Crystal & Space group & Method & Permittivity at 633 nm (ε1) & Permittivity at 633 nm (ε2) \\
\hline
Ca2Pt3Ge & R-3m & r²SCAN & -7.8 & 16 \\
monoclinic Sr$_{3}$Zn$_{4}$Ge$_{2}$ & C2/m, monoclinic & r²SCAN & -4.0 & 14 \\
monoclinic La$_{3}$Rh$_{2}$Si$_{4}$ & C2/m, monoclinic & r²SCAN & 1.9 & 13 \\
orthorhombic CaYPt$_{2}$Ga$_{4}$ & Amm2, orthorhombic & r²SCAN & 0.28 & 21 \\
tetragonal ZrTe$_{4}$ & P4/mcc, tetragonal & r²SCAN+rVV10 & 12 & 12 \\
trigonal CoTe$_{2}$ & P$\bar{3}$m1, trigonal & r²SCAN+rVV10 & 2.1 & 21 \\
MgCu4Sn-type NdMgNi$_{4}$ & - & r²SCAN & -11 & 19 \\
tetragonal RhCu$_{5}$Au$_{2}$ & I4/mmm, tetragonal & r²SCAN & -13 & 20 \\
monoclinic C$_{8}$H$_{24}$Br$_{3}$N$_{4}$O$_{4}$Pd & C2, monoclinic & r²SCAN+rVV10 & 2.4 & 0.19 \\
cubic La$_{4}$RuIn & F$\bar{4}$3m, cubic & r²SCAN & -3.5 & 24 \\
tetragonal Y$_{2}$ScPt$_{2}$ & P4/mbm, tetragonal & r²SCAN & -5.0 & 17 \\
orthorhombic Sr$_{2}$Ge$_{2}$Bi & Cmmm, orthorhombic & r²SCAN+rVV10 & 5.5 & 12 \\
YRuSi3 & I4mm & r²SCAN & -0.32 & 26 \\
hexagonal Sc$_{2}$Si & P$\bar{6}$2m, hexagonal & r²SCAN & 7.6 & 19 \\
CrRhO4 & Cmmm & r²SCAN+U & 3.4 & 3.9 \\
monoclinic Sr$_{2}$Pd$_{6}$InSi & C2/m, monoclinic & r²SCAN & 1.3 & 16 \\
La2YTe4 & I-42d & r²SCAN+rVV10 & 11 & 2.4 \\
tetragonal Y$_{2}$Ir$_{4}$ZnGa$_{3}$ & P$\bar{4}$m2, tetragonal & r²SCAN & 0.17 & 25 \\
TiIr & Cmcm & r²SCAN & 11 & 29 \\
orthorhombic Ca$_{2}$Pd$_{6}$SiP & Pmmn, orthorhombic & r²SCAN & 0.07 & 14 \\
cubic LaYbZn$_{2}$ & Fm$\bar{3}$m, cubic & r²SCAN & -1.7 & 19 \\
Zr2Ti2GaC3 & P63/mmc & r²SCAN & 1.5 & 18 \\
tetragonal TaRu$_{2}$Zn & P4/mmm, tetragonal & r²SCAN & 23 & 15 \\
rhombohedral Pt$_{6}$Ga$_{8}$Al & R$\bar{3}$, rhombohedral & r²SCAN & 7.2 & 16 \\
monoclinic Ca$_{2}$PdAlO$_{6}$ & P2$_{1}$/c, monoclinic & r²SCAN & 7.2 & 0.51 \\
orthorhombic La$_{3}$In$_{4}$ & Cmcm, orthorhombic & r²SCAN & -0.77 & 21 \\
tetragonal Ti$_{2}$Ag & I4/mmm, tetragonal & r²SCAN & -1.1 & 29 \\
Nb2IrPd & P4/mmm & r²SCAN & -3.7 & 37 \\
tetragonal Ca$_{2}$Ag$_{5}$Ga$_{2}$ & P4/mmm, tetragonal & r²SCAN & -15 & 12 \\
tetragonal La$_{2}$Au$_{3}$SnGe$_{4}$ & P$\bar{4}$m2, tetragonal & r²SCAN & -4.5 & 25 \\
tetragonal CaIrPtGe$_{2}$ & I$\bar{4}$m2, tetragonal & r²SCAN & -0.21 & 18 \\
ScFeRh2 & Fm-3m & r²SCAN & 0.03 & 23 \\